First-principles data

r²SCAN+rVV10 predicts that monoclinic bismuth phosphide (space group C2/m) has an interband part of Im ε(ω) at a photon energy of 3 eV of 15 and an interband part of Im ε(ω) at a photon energy of 5 eV of 8.1.

r2SCAN gives orthorhombic Mo₁₂PtSi₃ (space group Pmmm) an interband part of Im ε(ω) at a photon energy of 0.5 eV of 116, an interband part of Im ε(ω) at a photon energy of 0.75 eV of 68, an interband part of Im ε(ω) at a photon energy of 1 eV of 52, an interband part of Im ε(ω) at a photon energy of 1.25 eV of 45, an interband part of Im ε(ω) at a photon energy of 1.5 eV of 45 and an interband part of Im ε(ω) at a photon energy of 2 eV of 36.

r2SCAN predicts that ScPdZn2 (space group Cmcm) has an interband part of Im ε(ω) at a photon energy of 3 eV of 8.5 and an interband part of Im ε(ω) at a photon energy of 5 eV of 7.3.

r2SCAN gives tetragonal AuGaAl (space group P4₂/mmc) an interband part of Im ε(ω) at a photon energy of 0.5 eV of 35, an interband part of Im ε(ω) at a photon energy of 0.75 eV of 14, an interband part of Im ε(ω) at a photon energy of 1 eV of 8.1, an interband part of Im ε(ω) at a photon energy of 1.25 eV of 6.5, an interband part of Im ε(ω) at a photon energy of 1.5 eV of 6.0 and an interband part of Im ε(ω) at a photon energy of 2 eV of 7.1.

r2SCAN gives hexagonal ScZrCSe (space group P6̄m2) an interband part of Im ε(ω) at a photon energy of 3 eV of 11 and an interband part of Im ε(ω) at a photon energy of 5 eV of 10.

r2SCAN gives cubic ScZrZn₄ (space group F4̄3m) an interband part of Im ε(ω) at a photon energy of 0.5 eV of 66, an interband part of Im ε(ω) at a photon energy of 0.75 eV of 58, an interband part of Im ε(ω) at a photon energy of 1 eV of 43, an interband part of Im ε(ω) at a photon energy of 1.25 eV of 35, an interband part of Im ε(ω) at a photon energy of 1.5 eV of 30 and an interband part of Im ε(ω) at a photon energy of 2 eV of 14.

r2SCAN gives orthorhombic Ni₅Ga (space group Cmmm) an interband part of Im ε(ω) at a photon energy of 3 eV of 10 and an interband part of Im ε(ω) at a photon energy of 5 eV of 7.1.

r2SCAN gives cubic Sc₃PbC (space group Pm3̄m) an interband part of Im ε(ω) at a photon energy of 3 eV of 15 and an interband part of Im ε(ω) at a photon energy of 5 eV of 8.1.

r²SCAN+rVV10 gives trigonal BaScAu₂Sb₂ (space group P3̄m1) an interband part of Im ε(ω) at a photon energy of 3 eV of 10 and an interband part of Im ε(ω) at a photon energy of 5 eV of 7.8.

r2SCAN gives Hf3V8Mo (space group P3m1) an interband part of Im ε(ω) at a photon energy of 0.5 eV of 109, an interband part of Im ε(ω) at a photon energy of 0.75 eV of 66, an interband part of Im ε(ω) at a photon energy of 1 eV of 47, an interband part of Im ε(ω) at a photon energy of 1.25 eV of 41, an interband part of Im ε(ω) at a photon energy of 1.5 eV of 40 and an interband part of Im ε(ω) at a photon energy of 2 eV of 33.